{"formula": "HfPtSe2Te2", "sg": "P2/m", "xc": "rev-vdW-DF2", "cell volume V (Z = 1) [Å³]": 151.0, "volume per atom [Å³]": 25.16}
{"formula": "NaCl-type ZnSe", "xc": "LDA", "cell volume V (Z = 4) [Å³]": 141.2, "volume per atom [Å³]": 17.65}
{"formula": "BaGaBO3F2", "sg": "P-62c", "xc": "GGA-PBEsol", "cell volume V [Å³]": 195.8, "number of formula units Z": 2, "volume per atom [Å³]": 12.24}
{"formula": "stannite Cu2CdSiTe4", "sg": "I-42m", "xc": "PBEsol+D3(BJ)", "cell volume V (16 atoms) [Å³]": 420.0}
{"formula": "Sn2Ge3Te5", "sg": "Cm", "xc": "GGA-PBE", "cell volume V [Å³]": 601.3, "number of atoms in the cell": 20, "volume per atom [Å³]": 30.06}
{"formula": "lanthanum silver gallium sulfide La2AgGaS5", "sg": "Cmc2_1", "xc": "r²SCAN", "cell volume V [Å³]": 799.9, "number of atoms in the cell": 36}
{"formula": "Si2CGe", "sg": "Cm", "xc": "GGA-PBE", "cell volume V [Å³]": 244.4, "number of atoms in the cell": 16, "volume per atom [Å³]": 15.28}
{"formula": "I2O3", "sg": "C2", "xc": "r²SCAN+rVV10", "cell volume V [Å³]": 200.3, "number of atoms in the cell": 10}
{"formula": "Ca2AuGe", "sg": "Amm2", "xc": "PET-OMat-S (machine-learned potential)", "cell volume V (Z = 2) [Å³]": 201.2}
{"formula": "zirconium copper germanide ZrCuGe", "sg": "I4/mmm", "xc": "OFR2", "cell volume V (Z = 4) [Å³]": 193.0}
{"formula": "intermetallic MoIr", "sg": "P-6m2", "xc": "MACE-MPA-0 (machine-learned potential)", "cell volume V (2 atoms) [Å³]": 29.59, "volume per atom [Å³]": 14.80}
{"formula": "La2SbO", "sg": "P4/nmm", "xc": "r²SCAN", "cell volume V (Z = 2) [Å³]": 207.9}
{"formula": "Al8NAs4Sb3", "sg": "R3m", "xc": "PET-OMat-S (machine-learned potential)", "cell volume V (hexagonal axes) [Å³]": 1162, "number of atoms in the cell": 48}
{"formula": "CoPt2", "sg": "I41/amd", "xc": "GGA-PBEsol", "cell volume V [Å³]": 329.0, "number of formula units Z": 8}
{"formula": "sodium magnesium arsenide NaMgAs", "sg": "Pnma", "xc": "HSEsol", "cell volume V (Z = 4) [Å³]": 255.5}
{"formula": "intermetallic PrCo2In", "sg": "Pmma", "xc": "r²SCAN", "cell volume V [Å³]": 157.4, "number of formula units Z": 2}
{"formula": "YRh2Pb", "sg": "Fm-3m", "xc": "GGA-PBE", "cell volume V [Å³]": 306.6, "number of atoms in the cell": 16}
{"formula": "intermetallic Ca2IrRhAg", "sg": "Cm", "xc": "r²SCAN", "cell volume V [Å³]": 211.8, "number of formula units Z": 2, "volume per atom [Å³]": 21.18}
{"formula": "fcc Ca", "sg": "Fm-3m", "xc": "vdW-DF-cx", "cell volume V [Å³]": 163.4, "number of atoms in the cell": 4}
{"formula": "Ge2Se3S", "sg": "C2", "xc": "r²SCAN+rVV10", "cell volume V [Å³]": 313.6, "number of formula units Z": 2}
{"formula": "orthorhombic Y2TiO5", "xc": "HSE06", "cell volume V [Å³]": 426.2, "number of formula units Z": 4}
{"formula": "CsCuZrS3", "sg": "Cmcm", "xc": "PBE0", "cell volume V (Z = 4) [Å³]": 579.6}
{"formula": "copper gallium chromium telluride CuGaCr4Te8", "sg": "F-43m", "xc": "r²SCAN+rVV10", "cell volume V (Z = 4) [Å³]": 1441, "volume per atom [Å³]": 25.74}
{"formula": "Ca12Si3O16(OH)4", "sg": "P-42c", "xc": "GGA-PBEsol", "cell volume V (Z = 2) [Å³]": 933.7}
{"formula": "zinc blende SiGe", "sg": "F-43m", "xc": "GGA-PBEsol", "cell volume V [Å³]": 170.0, "number of formula units Z": 4}
{"formula": "barium nickel fluoride Ba2NiF6", "sg": "P-3m1", "xc": "r²SCAN+rVV10", "cell volume V [Å³]": 126.5, "number of formula units Z": 1}
{"formula": "rubidium iridium gold carbide Rb4IrAuC4", "sg": "P-3m1", "xc": "optB88-vdW", "cell volume V (Z = 1) [Å³]": 260.5}
{"formula": "Mg2Pt2Al", "sg": "C2/c", "xc": "r²SCAN", "cell volume V [Å³]": 352.6, "number of formula units Z": 4}
{"formula": "LiY2Ti2O5S2", "sg": "Immm", "xc": "r²SCAN", "cell volume V (24 atoms) [Å³]": 335.0, "volume per atom [Å³]": 13.96}
{"formula": "thallium tin oxide Tl2SnO3", "sg": "Pnma", "xc": "r²SCAN", "cell volume V (Z = 4) [Å³]": 420.0}
{"formula": "lithium cadmium aluminum sulfide LiCd2AlS4", "sg": "I-42m", "xc": "PET-OMat-S+D3(BJ) (machine-learned potential)", "cell volume V [Å³]": 353.2, "number of formula units Z": 2}
{"formula": "intermetallic Co6Zn3Al2Ga", "sg": "Cmmm", "xc": "GGA-PBEsol", "cell volume V [Å³]": 270.8, "number of formula units Z": 2}